First-principles data

Q: What does PBEsol+DMFT give for the (100) face of CaCo2Sn2 (I4/mmm) (thickness t = 6.3 Å)?
A: The Sommerfeld coefficient γ is 32.310 mJ/(mol K²).

Q: What does r2SCAN+rVV10 give for La4Bi2AsTe (P2/m)?
A: The E_hull is 31 meV atom⁻¹, the cohesive energy is 5.03 eV/atom, the electronic DOS g(E_F) is 0.30 per eV per atom, the unrenormalised electronic heat capacity coefficient is 5.68 mJ/(mol K²), the mass density is 7.21 g/cm³ and the ΔE_f with SOC is -1.572 eV/atom.